{"formula": "TaNbCo2Si2", "sg": "P-4m2", "xc": "SevenNet-0 (machine-learned potential)", "unit cell volume (6 atoms) [Å³]": 89.62}
{"formula": "Pb8Cd(BO3)6", "sg": "R-3", "xc": "r²SCAN", "unit cell volume (hexagonal axes) [Å³]": 1527, "number of atoms in the cell": 99}
{"formula": "famatinite Cu3SbS4", "sg": "I-42m", "xc": "vdW-DF3-opt1", "cell volume [Å³]": 307.1, "number of atoms in the cell": 16}
{"formula": "La2PtO2", "sg": "I4/mmm", "xc": "SevenNet-l3i5 (machine-learned potential)", "volume of the conventional unit cell [Å³]": 201.2, "number of formula units Z": 2}